CdTe [P3m1, no. 156] / r²SCAN / volume of the unit cell 705.2 Å³ / number of formula units Z 10 / volume per atom 35.26 Å³
In2Ti2O7 [Fd-3m] / r²SCAN / volume of the unit cell (Z = 8) 983.8 Å³
Cs2PtC2H [Imm2, no. 44] / r²SCAN / volume of the unit cell 295.3 Å³ / number of formula units Z 2
Cd6S5Se [C222, no. 21] / GGA-PBEsol / volume of the unit cell 605.8 Å³ / number of atoms in the cell 24
LaO3Ti [P3m1, no. 156] / SevenNet-l3i5 (machine-learned potential) (remark: doubtful: it relaxed to a cell whose proportions differ from the given one's by over 8%) / volume of the unit cell 69.54 Å³ / number of atoms in the cell 5
Hg6SeS2Te3 [P31m] / GGA-PBEsol / volume of the unit cell (12 atoms) 364.9 Å³
CuAu-ordered CuInS2 [P-4m2, no. 115] / GGA-PBEsol / volume of the unit cell (4 atoms) 83.05 Å³ / volume per atom 20.76 Å³
InN8ScY6 [R-3m, no. 166] / PET-OMat-S (machine-learned potential) / volume of the unit cell (hexagonal axes) 676.9 Å³ / number of formula units Z 3